First-principles data

Task: estimate the r2SCAN+U shifted to the HSE06 gap result for tundrite-(Ce) (Na$_{2}$Ce$_{2}$TiSiO$_{6}$(CO$_{3}$)$_{2}$).
Answer: lowest photon energy with direct absorption coefficient α$_{dir}$ ≥ 1 μm⁻¹ 3.33 eV, calculated energy difference ΔE (absorption onset minus band gap) 0.16 eV, lowest photon energy with direct absorption coefficient α$_{dir}$ ≥ 10 μm⁻¹ 5.87 eV, absorption coefficient at 589 nm from direct transitions 0.00 per μm and ideal solar cell efficiency for a 0.5 μm thick absorber with direct absorption only 1.4 %

Task: estimate the r2SCAN+rVV10 shifted to the HSE06 gap result for monoclinic C$_{7}$H$_{12}$AlBCl$_{6}$N$_{2}$ (#4).
Answer: lowest photon energy with direct absorption coefficient α$_{dir}$ ≥ 1 μm⁻¹ 3.90 eV, calculated energy difference ΔE (absorption onset minus band gap) 0.01 eV, lowest photon energy with direct absorption coefficient α$_{dir}$ ≥ 10 μm⁻¹ 3.90 eV, absorption coefficient at 589 nm from direct transitions 0.00 per μm and ideal solar cell efficiency for a 0.5 μm thick absorber with direct absorption only 0.1 %

Q: What does r2SCAN+rVV10 shifted to the HSE06 gap give for triclinic C$_{21}$H$_{14}$BrClN$_{2}$ (#2)?
A: The lowest photon energy with direct absorption coefficient α$_{dir}$ ≥ 1 μm⁻¹ is 4.09 eV, the calculated energy difference ΔE (absorption onset minus band gap) is 0.07 eV, the lowest photon energy with direct absorption coefficient α$_{dir}$ ≥ 10 μm⁻¹ is 4.13 eV, the absorption coefficient at 589 nm from direct transitions is 0.00 per μm and the ideal solar cell efficiency for a 0.5 μm thick absorber with direct absorption only is 0.0 %.

Q: What does r2SCAN+U shifted to the HSE06 gap give for trigonal NaCoFeF$_{6}$ (#163)?
A: The lowest photon energy with direct absorption coefficient α$_{dir}$ ≥ 1 μm⁻¹ is 3.29 eV, the calculated energy difference ΔE (absorption onset minus band gap) is 0.02 eV, the lowest photon energy with direct absorption coefficient α$_{dir}$ ≥ 10 μm⁻¹ is 5.74 eV, the absorption coefficient at 589 nm from direct transitions is 0.00 per μm and the ideal solar cell efficiency for a 0.5 μm thick absorber with direct absorption only is 0.8 %.

Q: What does r2SCAN+rVV10 shifted to the HSE06 gap give for triclinic C$_{8}$H$_{18}$N$_{3}$OP (#2)?
A: The lowest photon energy with direct absorption coefficient α$_{dir}$ ≥ 1 μm⁻¹ is 6.80 eV, the calculated energy difference ΔE (absorption onset minus band gap) is 0.24 eV, the lowest photon energy with direct absorption coefficient α$_{dir}$ ≥ 10 μm⁻¹ is 7.52 eV, the absorption coefficient at 589 nm from direct transitions is 0.00 per μm and the ideal solar cell efficiency for a 0.5 μm thick absorber with direct absorption only is 0.0 %.

Q: What does r2SCAN shifted to the HSE06 gap give for tetragonal Li$_{2}$U$_{3}$V$_{2}$O$_{15}$ (#141)?
A: The lowest photon energy with direct absorption coefficient α$_{dir}$ ≥ 1 μm⁻¹ is 4.40 eV, the calculated energy difference ΔE (absorption onset minus band gap) is 0.13 eV, the lowest photon energy with direct absorption coefficient α$_{dir}$ ≥ 10 μm⁻¹ is 4.47 eV, the absorption coefficient at 589 nm from direct transitions is 0.00 per μm and the ideal solar cell efficiency for a 0.5 μm thick absorber with direct absorption only is 0.0 %.

Q: What does r2SCAN+rVV10 shifted to the HSE06 gap give for SbF3 (Pnma)?
A: The lowest photon energy with direct absorption coefficient α$_{dir}$ ≥ 1 μm⁻¹ is 6.30 eV, the calculated energy difference ΔE (absorption onset minus band gap) is 0.01 eV, the lowest photon energy with direct absorption coefficient α$_{dir}$ ≥ 10 μm⁻¹ is 6.40 eV, the absorption coefficient at 589 nm from direct transitions is 0.00 per μm and the ideal solar cell efficiency for a 0.5 μm thick absorber with direct absorption only is 0.0 %.

Q: What does r2SCAN+U shifted to the HSE06 gap give for trigonal K$_{3}$CrW$_{2}$O$_{9}$ (#164)?
A: The lowest photon energy with direct absorption coefficient α$_{dir}$ ≥ 1 μm⁻¹ is 3.81 eV, the calculated energy difference ΔE (absorption onset minus band gap) is 0.60 eV, the lowest photon energy with direct absorption coefficient α$_{dir}$ ≥ 10 μm⁻¹ is 3.90 eV, the absorption coefficient at 589 nm from direct transitions is 0.00 per μm and the ideal solar cell efficiency for a 0.5 μm thick absorber with direct absorption only is 0.4 %.

Q: What does r2SCAN shifted to the HSE06 gap give for orthorhombic MgZnS$_{2}$ (#26)?
A: The lowest photon energy with direct absorption coefficient α$_{dir}$ ≥ 1 μm⁻¹ is 3.91 eV, the calculated energy difference ΔE (absorption onset minus band gap) is 0.02 eV, the lowest photon energy with direct absorption coefficient α$_{dir}$ ≥ 10 μm⁻¹ is 4.99 eV, the absorption coefficient at 589 nm from direct transitions is 0.00 per μm and the ideal solar cell efficiency for a 0.5 μm thick absorber with direct absorption only is 0.1 %.

Task: estimate the r2SCAN shifted to the HSE06 gap result for triclinic Ra$_{2}$B$_{2}$O$_{5}$ (#2).
Answer: lowest photon energy with direct absorption coefficient α$_{dir}$ ≥ 1 μm⁻¹ 5.88 eV, calculated energy difference ΔE (absorption onset minus band gap) 0.79 eV, lowest photon energy with direct absorption coefficient α$_{dir}$ ≥ 10 μm⁻¹ 6.69 eV, absorption coefficient at 589 nm from direct transitions 0.00 per μm and ideal solar cell efficiency for a 0.5 μm thick absorber with direct absorption only 0.0 %

Task: estimate the r2SCAN shifted to the HSE06 gap result for tetragonal Li$_{2}$HgSiO$_{4}$ (#121).
Answer: lowest photon energy with direct absorption coefficient α$_{dir}$ ≥ 1 μm⁻¹ 3.80 eV, calculated energy difference ΔE (absorption onset minus band gap) 1.06 eV, lowest photon energy with direct absorption coefficient α$_{dir}$ ≥ 10 μm⁻¹ 4.33 eV, absorption coefficient at 589 nm from direct transitions 0.00 per μm and ideal solar cell efficiency for a 0.5 μm thick absorber with direct absorption only 0.2 %

Q: What does r2SCAN+rVV10 shifted to the HSE06 gap give for (H3O)Al(H5O2)F5·2H2O (Pc)?
A: The lowest photon energy with direct absorption coefficient α$_{dir}$ ≥ 1 μm⁻¹ is 8.73 eV, the calculated energy difference ΔE (absorption onset minus band gap) is 0.25 eV, the lowest photon energy with direct absorption coefficient α$_{dir}$ ≥ 10 μm⁻¹ is 9.74 eV, the absorption coefficient at 589 nm from direct transitions is 0.00 per μm and the ideal solar cell efficiency for a 0.5 μm thick absorber with direct absorption only is 0.0 %.